At the r²SCAN+rVV10 level, Co3Pt7 (C2/m) shows a net spin moment of 0.87 μB/atom.
At the r2SCAN level, Na3Y2US6 (#12) shows an average electron effective mass of 0.55 m₀.
At the r²SCAN-L level, ordered Ba0.5Sr0.5 (#227) shows a density of states N(E) averaged over approximately EF ± 0.2 eV of 1.601 states/eV per atom and a mean carrier speed at the Fermi energy of 2.286 10⁵ m/s.
At the r2SCAN level, the (310) surface of Ti3MoN4 (Pm-3m) (ending in Ti2N2 over TiMoN2 and, on the other side, ending in TiMoN2 over Ti2N2) shows a surface energy γ̄ (mean of top and bottom surfaces) of 1.70 J m⁻² and an isotropic part of the mean tensile surface stress of 2.2 N/m.
At the r²SCAN+U level, the (20-1) surface of NiMn4O8 (C2/m) (ending in half a plane of Ni over 2 O, from the bulk band edges) shows a VBM depth below vacuum of 5.38 eV.
At the r2SCAN level, TlCuNpS3 (#63) shows a V/N of 23.9 Å³ per atom.
According to r²SCAN+rVV10, a HfB12(110) slab (#225) (remark: perhaps lowered by a distortion) has a γ_surf of 2.81 J m⁻².
At the HSE06+SOC level, mobile holes (h⁺) in Cu2InAlSe4 (#121) shows a (PF/τ)_max (300 K) of 12 ×10¹⁰ W/(m K² s), a (PF/τ)_max (600 K) of 41 ×10¹⁰ W/(m K² s) and a (PF/τ)_max (900 K) of 73 ×10¹⁰ W/(m K² s).